Computed values

GGA-PBEsol run on Ba5ZnCd5 in Amm2, #38 finished: conventional cell volume (Z = 2) = 734.1 Å³